Simulation summary

1. Cs2NaInAs2 in No. 72: HSE06 hybrid DFT theoretical minimum vertical gap between the valence and conduction bands 1.66 eV, theoretical band gap in the presence of spin-orbit coupling 1.47 eV